Simulation summary

compound & symmetry & theory & result \\
\hline
I7 In3 U1 & P1, no. 1 & r2SCAN+U & spontaneous magnetization 0.047 T \\
Sc2Mn17C3 & P1 & r²SCAN & spontaneous magnetization 0.12 T; spin polarisation at the Fermi level -6 % \\
LiPaZrSe4 & Imma & r2SCAN+rVV10 & spontaneous magnetization 0.13 T; spin polarisation at the Fermi level 80 % \\
Cl6 Tl3 V1 & P2$_{1}$/c, no. 14 & r2SCAN+U+rVV10 & spontaneous magnetization 0.083 T \\
RbSrTiCl6 & Cc & r2SCAN+U+rVV10 & spontaneous magnetization 0.049 T \\
Co1 Ru1 Sc1 Ta1 & F-43m, no. 216 & r²SCAN & spontaneous magnetization 0.20 T; spin polarisation at the Fermi level 78 % \\
Mn1 Ru1 V2 & Fm-3m, no. 225 & r²SCAN & spontaneous magnetization 0.007 T; spin polarisation at the Fermi level 6 % \\
Mn1 Si1 Ta1 & Pnma, no. 62 & r²SCAN & spontaneous magnetization 0.58 T; spin polarisation at the Fermi level -31 % \\
Mg2IrPt9 & P4/mmm & r²SCAN & spontaneous magnetization 0.12 T; spin polarisation at the Fermi level -5 % \\
Al1 Sc1 Zr1 & P4/nmm, no. 129 & r²SCAN & spontaneous magnetization 0.024 T; spin polarisation at the Fermi level 2 % \\
ScFeRhIr & F-43m & r²SCAN & spontaneous magnetization 0.91 T; spin polarisation at the Fermi level -40 % \\
HfCoGe & Pnma & r²SCAN & spontaneous magnetization 0.24 T; spin polarisation at the Fermi level 18 % \\
I8 K5 V1 & Cmmm, no. 65 & r2SCAN+U+rVV10 & spontaneous magnetization 0.036 T \\
Na2Mn2SiSe6 & C2/m & r²SCAN & spontaneous magnetization 0.38 T; spin polarisation at the Fermi level 100 % \\
K3NaNp3Se8 & R-3m & r2SCAN+rVV10 & spontaneous magnetization 0.076 T \\
Bi1 Cl6 Pu1 & R-3, no. 148 & r2SCAN+rVV10 & spontaneous magnetization 0.25 T \\
SrEuVO2Br2 & I4mm & r2SCAN+U & spontaneous magnetization 0.59 T \\
Au4 Cu3 Mn2 & C2/m, no. 12 & r²SCAN & spontaneous magnetization 0.75 T; spin polarisation at the Fermi level -2 % \\
Bi2 Cu1 O12 Se4 & P2$_{1}$/c, no. 14 & r²SCAN & spontaneous magnetization 0.039 T \\
Eu6SeO12 & R-3 & r²SCAN & spontaneous magnetization 1.58 T \\
As4 Mg1 Mn6 & P-6m2, no. 187 & r²SCAN & spontaneous magnetization 0.032 T; spin polarisation at the Fermi level 2 % \\
BaSr4Ir & C2/m & r²SCAN & spontaneous magnetization 0.027 T; spin polarisation at the Fermi level -4 % \\
Cu3 Na1 S4 V1 & P-43m, no. 215 & r²SCAN & spontaneous magnetization 0.067 T; spin polarisation at the Fermi level 100 % \\
Eu1 Mg1 Na2 Sb2 & Pmc2$_{1}$, no. 26 & r2SCAN+rVV10 & spontaneous magnetization 0.48 T \\
Na2CeVF8 & P2/m & r2SCAN+U & spontaneous magnetization 0.22 T \\
full-Heusler Co$_{2}$HfSi & - & r²SCAN & spontaneous magnetization 0.45 T; spin polarisation at the Fermi level 100 % \\
Na3InU3Se8 & R-3m & r2SCAN+rVV10 & spontaneous magnetization 0.22 T; spin polarisation at the Fermi level 82 % \\
Pd3VSe4 & P-43m & r2SCAN+rVV10 & spontaneous magnetization 0.066 T; spin polarisation at the Fermi level 29 % \\
Ca3 Li2 N6 & Pmma, no. 51 & r²SCAN & spontaneous magnetization 0.017 T; spin polarisation at the Fermi level 9 % \\
Co1 Fe1 Hf2 & P4/mmm, no. 123 & r²SCAN & spontaneous magnetization 0.22 T; spin polarisation at the Fermi level 55 % \\
Cu1 La3 Sn2 & Pnma, no. 62 & r²SCAN & spontaneous magnetization 0.12 T; spin polarisation at the Fermi level 67 % \\
Ca1 Fe2 O24 P6 Ti2 & R3, no. 146 & r2SCAN+U & spontaneous magnetization 0.21 T \\